Simulation summary

tetragonal ZnMoV₂ (P4/mmm)
functional: r2SCAN meta-GGA
V 3d contribution to N(EF) in states per eV per V atom: 0.42
Mo 4d contribution to N(EF) in states per eV per Mo atom: 0.16
Zn 3d contribution to N(EF) in states per eV per Zn atom: 0.009